Crystal  Space group  Theory  Remark  Result
TaMnIr2  P4/mmm  HSE06  doubtful: it relaxed to a cell whose proportions differ from the given one's by over 8%  unit cell volume 60.22 Å³; number of atoms in the cell 4; volume per atom 15.06 Å³
Ni2Pd5Cu4Au  Pmma  r2SCAN  -  unit cell volume 319.7 Å³; number of formula units Z 2; volume per atom 13.32 Å³
Ba3GaO  Pm-3m  r2SCAN  -  unit cell volume 159.9 Å³; number of formula units Z 1
Li2HgGeS2Se2  C2  optB88-vdW  -  unit cell volume (Z = 2) 374.6 Å³
TiPdPb  F-43m  r2SCAN  -  unit cell volume 247.1 Å³; number of atoms in the cell 12
Zr3TiCo4Ge4  Pm  PBEsol  -  unit cell volume 175.8 Å³; number of formula units Z 1; volume per atom 14.65 Å³
TcNi2B2  C2/m  r2SCAN  -  unit cell volume (Z = 4) 184.0 Å³
ordered Ga0.875Al0.125  Fm-3m  PBEsol  -  unit cell volume 559.7 Å³; number of atoms in the cell 32
CdSnAs2  P-4m2  r2SCAN+D3(BJ)  -  unit cell volume (4 atoms) 111.6 Å³
AgCNS  C2/c  PET-OMat-S (machine-learned potential)  -  unit cell volume (32 atoms) 652.9 Å³
LiAuF4  P42/m  r2SCAN+rVV10  -  unit cell volume 163.6 Å³; number of formula units Z 2
Y6In2GaP3  C2/m  HSE06  -  unit cell volume (Z = 2) 616.7 Å³
ordered Zr0.5Ti0.5O2  Pmc2_1  MACE-MPA-0 (machine-learned potential)  doubtful  unit cell volume 234.1 Å³; number of atoms in the cell 12; volume per atom 19.51 Å³
Li2ZnSiS2Te2  C2  SOGGA  -  unit cell volume (Z = 2) 360.2 Å³; volume per atom 22.51 Å³
LiIrS2  R-3m  SOGGA  -  unit cell volume (hexagonal axes) 186.0 Å³; number of formula units Z 3; volume per atom 15.50 Å³
MgZn2O3  Cm  MACE-MPA-0 (machine-learned potential)  -  unit cell volume (Z = 4) 295.9 Å³; volume per atom 12.33 Å³
Sr2SiAs2TeO12  C2/m  HSE06  -  unit cell volume (Z = 4) 908.6 Å³; volume per atom 12.62 Å³
HgZn3O4  C2  r2SCAN+rVV10  -  unit cell volume 420.8 Å³; number of atoms in the cell 32
La2YRhO6  P21/c  r2SCAN+rVV10  -  unit cell volume (Z = 4) 528.0 Å³; volume per atom 13.20 Å³
K2In2SiGe3O12  P1  PBEsol  -  unit cell volume (20 atoms) 263.0 Å³
Zn5SSe3Te  Imm2  PBE  -  unit cell volume 479.3 Å³; number of atoms in the cell 20
Pt4Cu3Sn  I4/mmm  SG4  -  unit cell volume (16 atoms) 226.8 Å³
C7H7NO4S  P2_1/c  r2SCAN+rVV10  -  unit cell volume (Z = 4) 776.8 Å³; volume per atom 9.710 Å³
Y2ScBN4  P2/m  r2SCAN  -  unit cell volume 98.01 Å³; number of atoms in the cell 8
MgAgCd2  Fm-3m  PET-OMat-S (machine-learned potential)  -  unit cell volume (16 atoms) 320.8 Å³
TiSiO4  Cmmm  PBEsol+U  -  unit cell volume (Z = 2) 110.2 Å³
Ni5GaP  P4/mmm  AM05  -  unit cell volume (7 atoms) 78.43 Å³; volume per atom 11.20 Å³
Sc6Rh2O  P2_1/c  r2SCAN  -  unit cell volume (Z = 2) 329.8 Å³
Ga3Al3Sb5P  Cm  PET-OMAD-S (machine-learned potential)  -  unit cell volume 652.9 Å³; number of formula units Z 2; volume per atom 27.20 Å³
IrCo2  I4/mcm  PET-OMat-S (machine-learned potential)  -  unit cell volume (Z = 4) 163.0 Å³
La2MnGaO6  P2_1/c  PBE  -  unit cell volume (Z = 2) 250.0 Å³
Hf2SiO  P6_3/mmc  HSE12s+SOC  -  unit cell volume 115.7 Å³; number of atoms in the cell 8